Computed values

Compound  Space group  System  Theory  Remark  Result
Ag1 Ba1 F1 S1  P4/nmm, no. 129  S_F defect, growth conditions giving the lowest defect formation energy  r2SCAN with HSE06 band edges  further charges may be stable  E_form at the VBM (q = -1) 3.33 eV
Ca4 Ni1 O6  R3̄c, no. 167  N_O defect, chemical potential limit: equilibrium with host decomposition phases  r2SCAN with HSE06 band edges  -  E_form at the VBM (q = +1) 3.78 eV; E_form at the VBM (q = 0) 4.98 eV; E_form at the VBM (q = -1) 7.41 eV
Zn2TeSe  R3m  N on Se's site, in the growth that favours it most  r2SCAN+rVV10 with HSE06 band edges  -  E_form at the VBM (q = 0) 2.32 eV; E_form at the VBM (q = -1) 2.38 eV
Ba1 O5 Pt1 Sm2  P4/mbm, no. 127  vanadium-on-Pt substitution, growth conditions giving the lowest defect formation energy  r2SCAN with HSE06 band edges  -  E_form at the VBM (q = +2) 1.58 eV; E_form at the VBM (q = +1) 2.69 eV; E_form at the VBM (q = 0) 4.96 eV; E_form at the VBM (q = -1) 8.34 eV; E_form at the VBM (q = -2) 11.41 eV
O7 S1 Te2  Pmn2₁, no. 31  C_O defect, Wyckoff position 2a at (0, 0.36, 0.78), chemical potentials most favourable to the defect  r2SCAN+rVV10 with HSE06 band edges  The perfect crystal gains by a distortion that a defect or a carrier set off in another calculation, so it is probably unstable at 0 K, and these numbers are for the undistorted form  E_form at the VBM (q = +2) 0.21 eV; E_form at the VBM (q = +1) 2.25 eV; E_form at the VBM (q = 0) 4.36 eV; E_form at the VBM (q = -1) 6.54 eV; E_form at the VBM (q = -2) 8.98 eV
C₂₀H₄₄Li₂N₄  P1̄, no. 2  V_H defect, Wyckoff position 2i (0.46, 0.12, 0.08), chemical potentials set by the decomposition products  r2SCAN+rVV10 with HSE06 band edges  further charges may be stable  E_form at the VBM (q = 0) 1.54 eV; E_form at the VBM (q = -1) 4.06 eV
BaAl₂Ge₂O₈ feldspar  -  F_O defect, Wyckoff position 8f (0.05, 0.12, 0.99), at the chemical potential limit most favorable to the defect  r2SCAN with HSE06 band edges  -  E_form at the VBM (q = +1) -2.12 eV; E_form at the VBM (q = 0) 2.02 eV; E_form at the VBM (q = -1) 5.93 eV
Ba2 Ge1 S10 Sb4  P4₂/mbc, no. 135  Ge_Sb defect, 8h position, fractional coordinates 0.13, 0.41, 0, optimal growth conditions for forming this defect  r2SCAN+rVV10 with HSE06 band edges  -  E_form at the VBM (q = +1) 0.23 eV; E_form at the VBM (q = 0) 0.77 eV; E_form at the VBM (q = -1) 1.33 eV